Calculated properties

| crystal | symmetry | system | method | remark | result |
|---|---|---|---|---|---|
| ordered TiPdCuIn₀.₅Al₀.₅ | P4̄m2 | - | r2SCAN | - | theoretical band gap 0.00 eV |
| zinc-blende Si₀.₅Ge₀.₅ | - | substitutional phosphorus on the silicon site paired with substitutional boron on the silicon site (PSi–BSi), ordered mixed crystal | HSE06 | B_Si–P_Si(0) can rearrange into a lower defect; B_Si(-1) can rearrange into a lower defect; P_Si(+1) can rearrange into a lower defect | binding energy (positive if they attract) (B_Si(-1) + P_Si(+1) → B_Si–P_Si(0)) 0.31 eV |
| Mg₂Al₂O₅ | P1̄ | - | r2SCAN | - | cohesive energy 5.91 eV/atom |
| Sr3Pd2Sn3 | C2/m | - | r2SCAN | - | states at the Fermi level per eV per atom of its element (Sr 4d) 0.32; states at the Fermi level per eV per atom of its element (Pd 4d) 0.27; states at the Fermi level per eV per atom of its element (Sn 5s) 0.051; states at the Fermi level per eV per atom of its element (Sn 5p) 0.71 |
| stannite-type Cu₂HgSnTe₄ | - | - | r2SCAN with spin–orbit coupling | The undoped crystal's own electrons and holes change the coefficient by 10 μV/K or more up to 10²⁰ per cm³ at 300 K, up to 10²⁰ at 600 K and up to 10²⁰ at 900 K, and the second set's often at heavier doping and lower temperature too. Those values, of which some even have their sign reversed, hang on the overlap, and on giving electrons and holes the same relaxation time. r2SCAN can close a real gap. HSE06 gives these bands a gap of 0.19 eV | undoped Seebeck coefficient with scattering by density of states (300 K) -55 μV/K; undoped Seebeck coefficient with scattering by density of states (600 K) -66 μV/K; undoped Seebeck coefficient with scattering by density of states (900 K) -60 μV/K |
| ordered Mg₀.₂₅Cd₀.₇₅S₀.₇₅Se₀.₂₅ | P3m1 | (0001) biaxial strain, ε = -2.4% | r2SCAN | - | lowest optical phonon at the zone centre (negative if imaginary) 30.16 cm⁻¹; mean electronic relative permittivity 5.167; long-wavelength refractive index (mean over directions) 2.273 |
| Tb2NiMnO6 | P21/c | - | r2SCAN+U | - | rms displacement along one axis at 298 K (Tb) 0.064 Å; rms displacement along one axis at 298 K (Ni) 0.060 Å; rms displacement along one axis at 298 K (Mn) 0.053 Å; rms displacement along one axis at 298 K (O) 0.072 Å |
| NaBiMnSe₃ | P2₁/m | - | r2SCAN+rVV10 | - | sizes of spin moments (with spin-orbit coupling, Mn) 4.11 μB |